First-principles data

formula  space group  functional  result
Au2 La3 Ru1  Cmmm, No. 65  DFT-r2SCAN  absorption of a small sphere in water (400 to 700 nm) 18 μm²/μm³; absorption of a small sphere in water (700 to 1350 nm) 6.4 μm²/μm³
Cd5 S1 Se5 Zn1  P3m1, No. 156  Stillinger-Weber (force field)  bulk modulus 59 GPa